Calculated properties

When TiNb2O6 [P42/mnm] is calculated with r2SCAN+U, the total spin moment per formula unit is 0.00 μB.
We ran r2SCAN meta-GGA on Pr2Ti2O5S2 [I4/mmm] (remark: 4f moments left out) and found that its magnetic moment is 0.00 μB/formula unit.
When MoVAgTeO8 [#14] is calculated with r2SCAN meta-GGA, the total magnetic moment per formula unit is 0.00 μB.
We ran HSE06 hybrid DFT on KMn15Se15I [Cm] and found that its total spin moment is 0.00 μB/formula unit.
When MgK2Te2 [#72] is calculated with r2SCAN+rVV10, the net magnetic moment is 0.00 μB per formula unit.
When Nb2Al2C [P-3m1] is calculated with r2SCAN meta-GGA, the total magnetic moment is 0.00 μB per formula unit.
When Sr4O3 [P-3m1] is calculated with r2SCAN meta-GGA, the total magnetic moment is 0.00 μB per formula unit.
We ran r2SCAN meta-GGA on CoHf6Te2 [#189] and found that its net moment per formula unit is 0.00 μB.